Simulation summary

When rhombohedral Nb3C2O2 in R-3m is calculated with r²SCAN, the unit cell volume (hexagonal axes) is 246.1 Å³ and the number of formula units Z is 3.

We ran r²SCAN on hexagonal CuPtLa in P-62m and found that its volume of the conventional unit cell (Z = 3) is 188.5 Å³.

We ran r²SCAN on rhombohedral GaZn in R-3m and found that its unit cell volume (hexagonal axes, 6 atoms) is 96.59 Å³.

When hexagonal LaLiI2 in P63/mmc is calculated with r2SCAN+rVV10, the volume of the unit cell is 239.4 Å³ and the number of atoms in the cell is 8.

When alpha-PbO2-type SnO2 in Pbcn is calculated with HSE, the unit cell volume is 141.5 Å³ and the number of formula units Z is 4.

We ran r²SCAN on AcScO3 in R-3c and found that its volume of the unit cell (hexagonal axes, Z = 6) is 415.8 Å³.

When TlHgNpBr6 in P312 is calculated with r2SCAN+rVV10, the volume of the conventional unit cell is 308.1 Å³, the number of atoms in the cell is 9 and the volume per atom is 34.23 Å³.

We ran GGA-PBEsol on orthorhombic CdAsP in I212121 and found that its unit cell volume is 277.6 Å³, its number of formula units Z is 4 and its volume per atom is 23.13 Å³.